film of C(0001) (P63/mmc) on BaNiF6(11-20) (R-3m) by r2SCAN+rVV10 (remark: this method failed a lab check: work of separation) → W_sep 0.37 J/m^2
BiSbSe3S in Cm, monoclinic, temperature: 600, bands: hse06, doping: 19 by Boltzmann transport at a constant relaxation time (r2SCAN's bands fitted to HSE06's, with spin-orbit coupling) → S (ne = 10¹⁹ cm⁻³, T = 600 K, constant τ) -420 μV/K, transport effective mass at an electron density of 10¹⁹ cm⁻³ and 600 K 0.58 m₀, Fermi surface complexity factor at an electron concentration of 10¹⁹ cm⁻³ and 600 K 3.3, doping-optimized n-type power factor at 600 K for a 10 fs scattering time 28.3 μW/(cm K²), best-axis power factor S²σ at optimal electron doping at 600 K for a relaxation time of 10 fs 46.3 μW/(cm K²), ratio of the maximum n-type power factor along the best axis to the worst-axis power factor at the same carrier concentration and 600 K 3.9
MnFe2 in Fmmm, orthorhombic, ε_biax = -0.8% in the (001) plane by r2SCAN meta-GGA → electronic DOS in a window of about ±0.2 eV centered on the Fermi energy 0.793 states/eV per atom, mean carrier speed at the Fermi energy 3.617 10⁵ m/s, spin polarization ratio near the Fermi energy 48.53 %, largest atomic spin magnetic moment 2.398 μ_B
CaGa in I4/mmm, tetragonal by r2SCAN meta-GGA → hyperbolic window width 0.00 eV, average interband contribution to Im(ε) in the 800–2500 nm range 25
Co2PdBr6 in C2/c, monoclinic by r2SCAN+U+rVV10 → energy above the hull (EAH) 91 meV/atom, mass per unit volume 4.79 g/cm^3
3C-carborundum, cobalt at the silicon position, at the chemical potential limit most favorable to the defect by r2SCAN with HSE06 band edges → formation energy with the Fermi level at midgap 3.48 eV
vanadium(II) oxide in P4/nmm, tetragonal, (0 0 1) surface, 13.4 Å slab by GGA-PBEsol (remark: doubtful) → largest atomic spin magnetic moment 1.242 μ_B
ICl3 in P21/c, interstitial H by r2SCAN+rVV10 with HSE06 band edges → (+1/0) level relative to the valence band maximum 1.32 eV, (+1/0) level's depth below the conduction band minimum 1.57 eV, (0/-1) level relative to the valence band maximum 1.99 eV, (0/-1) level's depth below the conduction band minimum 0.89 eV